Calculated properties

We ran r2SCAN on a LaCoGe3(101) slab (I4mm) (top layer a half layer of La, then Ge) and found that its mean surface energy is 1.21 J/m² and its mean tensile surface stress averaged over directions is 1.9 N/m.